First-principles data

Br$_{3}$ClCs$_{2}$Mg in Immm; MACE-MPA-0+D3(BJ) (machine-learned potential); unit cell volume (Z = 2): 488.6 Å³; volume per atom: 34.90 Å³